Simulation summary

Calculations on Sc₂Zn₃In₃ (space group P6̄m2) with r²SCAN yield a partial DOS of Sc 3d states at EF per eV and Sc atom of 0.75, a partial DOS of Zn 3d states at EF per eV and Zn atom of 0.008, a partial DOS of In 5s states at EF per eV and In atom of 0.054 and a partial DOS of In 5p states at EF per eV and In atom of 0.28.
With PET-MAD-S 1.6+D3(BJ) (machine-learned potential), we obtain for InAl3Sb2As2 (space group Cm) (remark: without LO-TO splitting) a top zone-centre optical mode of 360 cm^-1.
Calculations on KTlRuO₄ (space group P1̄) with r2SCAN+rVV10 yield an energy above the ground-state hull of 52 meV per atom, a cohesion energy of 4.28 eV/atom, a crystallographic density Dx of 5.88 g/cm^3 and an E_form (SOC) of -1.204 eV/atom.
With r2SCANh, we obtain for bcc Fe an elastic constant C33 of 212 GPa, an elastic constant C44 of 94.2 GPa and an elastic constant C66 of 94.2 GPa. As measured, it has a C44 of 116.4 GPa (α, single crystal).
With r2SCAN+rVV10, we obtain for C₁₂H₁₁N₃ (space group P2₁) a per-atom electron population of the occupied C(2p) states of 2.8, an occupied C 2p band center relative to the valence band maximum of -4.85 eV, a per-atom electron population of the occupied H(1s) states of 0.7, an occupied H 1s band center relative to the valence band maximum of -6.07 eV, a per-atom electron population of the occupied N(2p) states of 3.1 and an occupied N 2p band center relative to the valence band maximum of -5.20 eV.
Calculations on Na3Mg2BiO6 (space group C2/m) with HSE yield a calculated minimum direct energy gap of 3.915 eV.
With r²SCAN, we obtain for half-Heusler ZrRuSb a partial DOS of Zr 4d states at EF per eV and Zr atom of 1.68, a partial DOS of Ru 4d states at EF per eV and Ru atom of 1.26, a partial DOS of Sb 5s states at EF per eV and Sb atom of 0.022 and a partial DOS of Sb 5p states at EF per eV and Sb atom of 0.77.
With r²SCAN, we obtain for Ta2MoGa (space group P4/mmm) a N(E) within ~0.2 eV of EF of 0.558 states/eV per atom and a Fermi velocity averaged over the Fermi surface of 3.905 10⁵ m/s.
Calculations on Dion–Jacobson CsNdTa₂O₇ (space group P4/mmm) with r²SCAN yield an electric field gradient Vzz at Cs of 2.05 ×10²¹ V/m², a Cs-site field-gradient asymmetry parameter of 0.00, a Cs NQCC (absolute value) of 0.170 MHz, a highest zero-field quadrupole resonance frequency of the Cs nuclei of 0.036 MHz, an electric field gradient Vzz at Ta of -17.0 ×10²¹ V/m² and a Ta-site field-gradient asymmetry parameter of 0.00.
With r2SCAN + SOC, we obtain for MgAl₂(AsO₄)₂(OH)₂·8H₂O (space group P1̄) a SOC-induced valence-band spin splitting of 0.00 meV, a valence-band spin-splitting strength αv of 0.00 eV Å, a spin-orbit-induced spin splitting in the conduction band of 0.00 meV and a conduction-band spin-splitting coefficient α of 0.00 eV Å.
With r2SCAN+rVV10 with HSE06 band edges, we obtain for orthorhombic GeSe(001)/tetragonal Ga₂AsP(100) [zincblende (110)] a VBO (GeSe relative to Ga₂AsP) of 0.08 eV and a CBO (GeSe relative to Ga₂AsP) of -0.34 eV.
With r²SCAN, we obtain for La₃Pd₃Cu (space group C2/m) a per-atom electron population of the occupied La(5d) states of 2.1, a mean energy of the filled lanthanum 5d states measured from the Fermi level of -2.20 eV, a per-atom electron population of the occupied La(4f) states of 0.2, a mean energy of the filled lanthanum 4f states measured from the Fermi level of -2.22 eV, a per-atom electron population of the occupied Pd(4d) states of 9.3 and a mean energy of the filled palladium 4d states measured from the Fermi level of -3.29 eV.